DFT results

Task: estimate the r²SCAN result for Pd2Pt5Sn intermetallic (space group No. 55).
Answer: width of the photon-energy range with hyperbolic dispersion 0.00 eV and mean imaginary dielectric constant ε₂ due to interband transitions at wavelengths of 800 to 2500 nm 69

Task: estimate the r²SCAN result for Zr5H8 (space group I4/m).
Answer: width of the photon-energy range with hyperbolic dispersion 0.00 eV and mean imaginary dielectric constant ε₂ due to interband transitions at wavelengths of 800 to 2500 nm 27

Q: What does r²SCAN give for zirconium nickel boride (ZrNi5B2) (space group No. 71)?
A: The width of the photon-energy range with hyperbolic dispersion is 0.00 eV and the mean imaginary dielectric constant ε₂ due to interband transitions at wavelengths of 800 to 2500 nm is 54.

Q: What does r²SCAN give for Fe3Zn5 intermetallic (space group No. 65)?
A: The width of the photon-energy range with hyperbolic dispersion is 0.00 eV and the mean imaginary dielectric constant ε₂ due to interband transitions at wavelengths of 800 to 2500 nm is 26.

Task: estimate the r²SCAN result for LaPd6In6 (space group Immm).
Answer: width of the photon-energy range with hyperbolic dispersion 0.00 eV and mean imaginary dielectric constant ε₂ due to interband transitions at wavelengths of 800 to 2500 nm 42

Task: estimate the r2SCAN+rVV10 result for Ba2GaBi5 intermetallic (space group No. 107).
Answer: width of the photon-energy range with hyperbolic dispersion 0.00 eV and mean imaginary dielectric constant ε₂ due to interband transitions at wavelengths of 800 to 2500 nm 31

Task: estimate the r²SCAN result for MnAuZn4 intermetallic (space group No. 191).
Answer: width of the photon-energy range with hyperbolic dispersion 0.00 eV and mean imaginary dielectric constant ε₂ due to interband transitions at wavelengths of 800 to 2500 nm 43

Task: estimate the r²SCAN result for Fe3Co4Zn (space group P4/mmm).
Answer: width of the photon-energy range with hyperbolic dispersion 0.00 eV and mean imaginary dielectric constant ε₂ due to interband transitions at wavelengths of 800 to 2500 nm 19

Task: estimate the r²SCAN result for calcium copper indium nitride (Ca8Cu3In4N5) (space group No. 71).
Answer: width of the photon-energy range with hyperbolic dispersion 0.58 eV and mean imaginary dielectric constant ε₂ due to interband transitions at wavelengths of 800 to 2500 nm 6.4

Task: estimate the r²SCAN result for SrPdIn2 intermetallic (space group No. 63).
Answer: width of the photon-energy range with hyperbolic dispersion 0.00 eV and mean imaginary dielectric constant ε₂ due to interband transitions at wavelengths of 800 to 2500 nm 29

Task: estimate the r²SCAN result for LaCuZn intermetallic (space group No. 62).
Answer: width of the photon-energy range with hyperbolic dispersion 0.00 eV and mean imaginary dielectric constant ε₂ due to interband transitions at wavelengths of 800 to 2500 nm 53

Task: estimate the r²SCAN result for SrPd4Au2 (space group I4/mmm).
Answer: width of the photon-energy range with hyperbolic dispersion 0.00 eV and mean imaginary dielectric constant ε₂ due to interband transitions at wavelengths of 800 to 2500 nm 32

Q: What does r²SCAN give for YAu4Ga2Al intermetallic (space group No. 166)?
A: The width of the photon-energy range with hyperbolic dispersion is 0.00 eV and the mean imaginary dielectric constant ε₂ due to interband transitions at wavelengths of 800 to 2500 nm is 52.

Task: estimate the r²SCAN result for Mg15In4Ga intermetallic (space group No. 123).
Answer: width of the photon-energy range with hyperbolic dispersion 0.00 eV and mean imaginary dielectric constant ε₂ due to interband transitions at wavelengths of 800 to 2500 nm 43

Task: estimate the r²SCAN result for LaCuSbO (space group No. 129).
Answer: width of the photon-energy range with hyperbolic dispersion 0.67 eV and mean imaginary dielectric constant ε₂ due to interband transitions at wavelengths of 800 to 2500 nm 7.3

Q: What does r²SCAN give for ZrRhCu intermetallic (space group No. 63)?
A: The width of the photon-energy range with hyperbolic dispersion is 0.00 eV and the mean imaginary dielectric constant ε₂ due to interband transitions at wavelengths of 800 to 2500 nm is 39.

Task: estimate the r²SCAN result for Ca2HfPt4Ga3 intermetallic (space group No. 115).
Answer: width of the photon-energy range with hyperbolic dispersion 0.00 eV and mean imaginary dielectric constant ε₂ due to interband transitions at wavelengths of 800 to 2500 nm 42

Task: estimate the r²SCAN result for La3Mg7Ga4 intermetallic (space group No. 12).
Answer: width of the photon-energy range with hyperbolic dispersion 0.00 eV and mean imaginary dielectric constant ε₂ due to interband transitions at wavelengths of 800 to 2500 nm 41

Task: estimate the r²SCAN result for Ni8Si2P (space group No. 71).
Answer: width of the photon-energy range with hyperbolic dispersion 0.00 eV and mean imaginary dielectric constant ε₂ due to interband transitions at wavelengths of 800 to 2500 nm 47

Task: estimate the r²SCAN result for yttrium ruthenium phosphide (YRuP) (space group No. 189).
Answer: width of the photon-energy range with hyperbolic dispersion 1.12 eV and mean imaginary dielectric constant ε₂ due to interband transitions at wavelengths of 800 to 2500 nm 9.7

Q: What does r²SCAN give for La2InSn8 intermetallic (space group No. 123)?
A: The width of the photon-energy range with hyperbolic dispersion is 0.00 eV and the mean imaginary dielectric constant ε₂ due to interband transitions at wavelengths of 800 to 2500 nm is 66.

Task: estimate the r²SCAN result for strontium niobium oxide (SrNbO3) (space group No. 74).
Answer: width of the photon-energy range with hyperbolic dispersion 0.00 eV and mean imaginary dielectric constant ε₂ due to interband transitions at wavelengths of 800 to 2500 nm 0.29

Q: What does r²SCAN give for HfZrTiZn (space group P4mm)?
A: The width of the photon-energy range with hyperbolic dispersion is 0.00 eV and the mean imaginary dielectric constant ε₂ due to interband transitions at wavelengths of 800 to 2500 nm is 39.

Task: estimate the r²SCAN result for Mg2Ag intermetallic (space group No. 189).
Answer: width of the photon-energy range with hyperbolic dispersion 0.00 eV and mean imaginary dielectric constant ε₂ due to interband transitions at wavelengths of 800 to 2500 nm 44

Task: estimate the r²SCAN result for Ti6RhSn2 (space group P-62m).
Answer: width of the photon-energy range with hyperbolic dispersion 0.00 eV and mean imaginary dielectric constant ε₂ due to interband transitions at wavelengths of 800 to 2500 nm 32

Q: What does r²SCAN give for Y2Pt4GeSi3 (space group P-4m2)?
A: The width of the photon-energy range with hyperbolic dispersion is 0.00 eV and the mean imaginary dielectric constant ε₂ due to interband transitions at wavelengths of 800 to 2500 nm is 25.

Task: estimate the r²SCAN result for Sc2Ga5Al (space group Pbam).
Answer: width of the photon-energy range with hyperbolic dispersion 0.00 eV and mean imaginary dielectric constant ε₂ due to interband transitions at wavelengths of 800 to 2500 nm 21

Task: estimate the r²SCAN result for Hf3Zr4 intermetallic (space group No. 176).
Answer: width of the photon-energy range with hyperbolic dispersion 0.00 eV and mean imaginary dielectric constant ε₂ due to interband transitions at wavelengths of 800 to 2500 nm 39

Task: estimate the r²SCAN result for D019 lanthanum trialuminide.
Answer: width of the photon-energy range with hyperbolic dispersion 0.00 eV and mean imaginary dielectric constant ε₂ due to interband transitions at wavelengths of 800 to 2500 nm 36

Q: What does r²SCAN give for Sc5SbS4 (space group No. 71)?
A: The width of the photon-energy range with hyperbolic dispersion is 0.00 eV and the mean imaginary dielectric constant ε₂ due to interband transitions at wavelengths of 800 to 2500 nm is 14.

Q: What does r²SCAN give for barium cobalt silicide (BaCoSi2) (space group No. 166)?
A: The width of the photon-energy range with hyperbolic dispersion is 0.00 eV and the mean imaginary dielectric constant ε₂ due to interband transitions at wavelengths of 800 to 2500 nm is 28.

Q: What does r²SCAN give for YCu2Zn2 intermetallic (space group No. 139)?
A: The width of the photon-energy range with hyperbolic dispersion is 0.00 eV and the mean imaginary dielectric constant ε₂ due to interband transitions at wavelengths of 800 to 2500 nm is 34.